{"formula": "monoclinic Re3Ru", "sg": "P21/m", "xc": "r²SCAN", "mean distance from the Re site to its 12 nearest neighbours [Å]": 2.739}